crystal & symmetry & case & method & remark & result \\
\hline
CsHoGeSe$_{3}$ & P2$_{1}$/m & - & r2SCAN+rVV10 & - & formation energy -1.45 eV per atom \\
intermetallic MoCo$_{7}$ & P-6m2 & - & HSE06 & doubtful: the run may have ended in a false, metastable or unconverged electronic or spin state & atomic volume 12.4 Å³ per atom \\
SrPdGa3 & Cmcm & - & r2SCAN & - & resistivity ρ at 300 K 22.0 μΩ-cm \\
NiIn2GeO6 & R3 & Fe substituting for Ge, 1 in 4 & HSE06 & - & calculated largest E$_{g}$ near the Fermi energy 2.045 eV; calculated HOMO-LUMO gap 0.000 eV; total spin magnetic moment of the cell 12 μB; largest on-site spin moment 3.948 μB \\
magnesium zinc tin arsenide MgZnSn$_{2}$As$_{4}$ & I-4 & (001) surface plane, top layer a half-occupied layer of As, then MgSn, from the bulk band edges & HSE06 & - & surface electron affinity 4.41 eV \\
4H-carborundum & P6$_{3}$mc & Ti dopant on a Si site adjacent to a Be dopant on a Si site & r2SCAN & - & (1−/0) level relative to the valence band maximum 0.21 eV; (2−/1−) level relative to the valence band maximum 0.75 eV \\
yttrium rhodium germanide YRh$_{4}$Ge$_{6}$ & I-42m & - & r2SCAN & - & ħω_p 3.0 eV; square root of the mean-square Fermi velocity 0.44 ×10⁶ m/s; total density of states at E$_{F}$ (spin up + spin down) 0.30 per eV per atom; total e–ph coupling constant 0.55; λ$_{tr}$ 0.51; energy below which phonons contribute 50% of the transport coupling constant λ$_{tr}$ 13 meV \\
thallium hafnium tantalum oxide TlHfTaO$_{6}$ & P4$_{2}$nm & - & r2SCAN & - & ⟨V$_{Bader}$⟩(Tl) 15.2 Å3; ⟨V$_{Bader}$⟩(Hf) 10.1 Å3; ⟨V$_{Bader}$⟩(Ta) 9.1 Å3; ⟨V$_{Bader}$⟩(O) 13.6 Å3 \\
rutile SnO2 & P42/mnm & N on O's site next to a vacancy of O & HSE06 & N_O–v_O(+6) may not be converged; the host may rearrange around N_O–v_O(+6) & net magnetic moment of the defect with charge +6 1 μB \\
barium iridium germanide Ba$_{3}$Ir$_{4}$Ge$_{16}$ & I4/mmm & - & r2SCAN & - & worst-axis resistivity scaling figure of merit ρ$_{0}$ × λ 31.9 ×10⁻¹⁶ Ω m² \\
scandium tantalum niobium carbide Sc$_{3}$TaNb$_{2}$C$_{6}$ & C2/m & - & r2SCAN & - & electronic density of states N(E$_{F}$) with SO coupling 0.13 per eV per atom; cohesive energy per atom with spin-orbit coupling (SOC) 7.27 eV per atom \\
NaGaSiO4 & P63 & - & r2SCAN shifted to the HSE06 gap & - & photon energy at which the direct absorption coefficient reaches 1 μm⁻¹ 6.59 eV; calculated E$_{onset}$ − E$_{g}$ 0.72 eV; photon energy at which the direct absorption coefficient reaches 10 μm⁻¹ 7.06 eV; α at 589 nm (direct transitions only) 0.00 per μm; η$_{max}$ of an ideal 0.5 μm thick solar cell (direct transitions only) 0.0 % \\
AlAsSiSe & P3m1 & -1% uniaxial deformation along [11-20] & HSE06+D3 & - & atomic volume 24.2 Å³ per atom \\
intermetallic SrMg$_{2}$In$_{6}$ & Immm & - & PBEsol & - & bulk elastic modulus 40 GPa \\
intermetallic Fe$_{2}$Mn & P-3m1 & - & LDA & without LO-TO splitting & ω$_{max}$(Γ) 294 1/cm \\
copper iron fluoride Cu$_{2}$FeF$_{6}$ & P2$_{1}$/c & - & r2SCAN+U & - & atomic volume 12.2 Å³ per atom \\